Calculated properties

tetragonal Y2IrIn (P4/mmm) / r2SCAN meta-GGA / unit cell volume (Z = 1) 93.84 Å³
trigonal Pd2Zn3 (P-3m1) / r2SCAN meta-GGA / unit cell volume (Z = 1) 79.19 Å³